Simulation summary

| Compound | Space group | Case | Theory | Remark | Result | experimental value |
|---|---|---|---|---|---|---|
| L12 Pt3In | Pm-3m | -1.5% biaxial strain in the (001) plane, other dimensions held | PBEsol | - | bulk resistivity × MFP, basal plane 9.053 10⁻¹⁶ Ω m²; ρ_0λ along c 9.701 10⁻¹⁶ Ω m²; elastic strain energy 11.64 meV atom⁻¹; average in-plane normal stress (+ tensile, − compressive) -8.196 GPa | - |
| TmPd₂In | Fm-3m | - | r2SCAN | 4f moments left out | net magnetic moment μ 0.00 μ_B/atom | - |
| Ta₂Ag | P-3m1 | - | PBEsol | - | electronic DOS in a window of about ±0.2 eV centered on the Fermi energy 0.745 states/eV per atom; average Fermi velocity 4.780 10⁵ m/s; G_VRH 50.42 GPa; Young's modulus (Voigt–Reuss–Hill average) 138.2 GPa; elastic stiffness coefficient c11 270.7 GPa; elastic stiffness coefficient c12 128.2 GPa | - |
| KPd₂Si₂ | I4/mmm | - | PBE | - | mean atomic volume 19.2 Å³/atom | - |
| CsZn₄P₃ | P4/mmm | - | HSE06 | - | theoretical min. direct gap 0.89 eV | - |
| Sc₃Al₆Si₂ | C2/m | - | PBE | - | energy above the lowest-energy combination of other phases 21 meV atom⁻¹ | - |
| 1T-Lu₂CCl₂ | P-3m1 | - | r²SCAN+rVV10 | - | theoretical E_g (freestanding monolayer) 1.19 eV | - |
| fluorite cadmium difluoride | - | - | r²SCAN+rVV10 | - | mass density 6.47 g cm⁻³; energy above the lowest-energy combination of other phases -869 meV atom⁻¹; cohesion energy 3.56 eV per atom | density = 6.33 g/cm³ (298 K), cohesive energy = 229.8 kcal/mol |
| LiCrF4 | Cmmm | - | r²SCAN+U | - | E_form -3.10 eV per atom | - |
| HfSiC2 | R3m | +2.4% biaxial strain in the (0001) plane, other dimensions held | PBEsol | doubtful | hole eff. mass (directional harmonic avg.) 1.114 m₀ | - |
| La2MgSb4 | P-4m2 | - | HSE06 | - | theoretical band-gap energy 0.00 eV | - |
| WMnB₂ | I4₁md | - | r2SCAN | - | mass density 11.39 g cm⁻³; cohesion energy 6.31 eV per atom; DOS at E_F 0.322 per eV per atom | - |
| zinc-blende BeS | F-43m | at 3 GPa | WC | - | theoretical band-gap energy 2.85 eV | BeS (F-43m) at ambient pressure: band gap = 5.5 eV |
| Cu₃InGa₂O₆ | C2/m | - | WC | - | E_form -1.27 eV per atom | - |
| fcc elemental barium | - | - | PBE | - | electronic DOS in a window of about ±0.2 eV centered on the Fermi energy 1.675 states/eV per atom; average Fermi velocity 2.398 10⁵ m/s; Drude plasma energy ħω_p averaged over directions 2.429 eV; bulk resistivity × MFP, directional mean 25.63 10⁻¹⁶ Ω m² | - |
| cristobalite-type boron arsenate | - | +0.5% biaxial strain parallel to (001) | PBEsol | - | polycrystalline shear wave velocity 3.392 km s⁻¹; Debye temperature derived from elastic moduli 490.6 K | - |